Calculated properties

r2SCAN+rVV10 gives InOF (011) with a Co$_{2}$AlSi$_{2}$ (11$\bar{2}$0) overlayer a shortest distance across of 1.78 Å and an interface dipole of 0.44 eV.

r2SCAN+rVV10 gives SnF$_{4}$ (001) with a HoRh (111) overlayer a shortest distance across of 2.10 Å.